Simulation summary

HfIr2Ga (I4/mmm) / r2SCAN+SOC / DOS near EF (about ±0.2 eV): 0.221 states/eV per atom / ⟨vF⟩: 8.676 10⁵ m/s
Mg2ScPd (F-43m) / r²SCAN / DOS near EF (about ±0.2 eV): 0.764 states/eV per atom / ⟨vF⟩: 3.916 10⁵ m/s
ZnLa2N2 (I4/mmm), on the lattice of MgLa2N2 / SOGGA / DOS near EF (about ±0.2 eV): 0.299 states/eV per atom
NiSn8 (P-62m) / r2SCAN+rVV10 / DOS near EF (about ±0.2 eV): 0.434 states/eV per atom